| formula | space group | system | observed | method | result |
|---|---|---|---|---|---|
| Cs2TiBrCl5 | I4mm | - | - | optB88-vdW | formation energy from the elements -2.16 eV atom⁻¹ |
| rhombohedral GdPaO₄ | No. 166 | - | - | PBE | magnetic moment 0.00 μB/atom |
| orthorhombic Cd₃PoSe₂ | No. 44 | - | - | r2SCAN | formation energy from the elements -0.61 eV atom⁻¹ |
| YH3 | P63 | - | YH3 (hexagonal, P-3c1): optical gap = 2.63 eV | G₀W₀@r2SCAN | smallest vertical quasi-particle gap at the G₀W₀ level with an r²SCAN reference 1.31 eV; minimum direct gap minus fundamental gap from G0W0 on top of r2SCAN 0.00 eV |
| orthorhombic NiTa₅S₄ | No. 39 | - | - | r2SCAN | magnetic moment 0.00 μB/atom |
| trigonal Na₂EuS₂ | No. 164 | - | - | r2SCAN+rVV10 | volume 23.6 Å³ per atom |
| TcMnAl2 | Fm-3m | - | - | r2SCAN | compression modulus 161 GPa |
| tetragonal Al₃BN₂P₂ | No. 115 | +1.6% [001] uniaxial strain | - | MACE-MPA-0+D3(BJ) (machine-learned potential) | volume 12.8 Å³ per atom |
| rhombohedral HgHfF₆ | No. 148 | - | - | HSE06 | formation energy from the elements -3.04 eV atom⁻¹ |
| K2PdC2 | Immm | - | - | r2SCAN | magnetic moment 0.00 μB/atom |
| trigonal ScYGaN₃ | No. 156 | - | - | PET-OMat-S+D3(BJ) (machine-learned potential) | formation energy from the elements -1.34 eV atom⁻¹ |
| tetragonal Ti₂NbCN₂ | No. 139 | - | - | PET-OMat-S (machine-learned potential) | lowest zone-center optical phonon frequency (negative if imaginary) 158.0 cm^-1 |
| monoclinic BiSbSTe₂ | No. 12 | two-dimensional structure, 1 monolayer | - | PBE+D3(BJ) | energy of cleavage 0.43 J/m2 |
| fcc VH₂ | - | - | - | r2SCAN | bulk resistivity at room temperature 14.3 μΩ cm |
| triclinic Li₃MnBr₅ | No. 1 | - | - | r2SCAN+U | formation energy from the elements -1.55 eV atom⁻¹ |
| monoclinic Bi₂NiTiO₆ | No. 7 | - | - | r2SCAN | volume 12.5 Å³ per atom |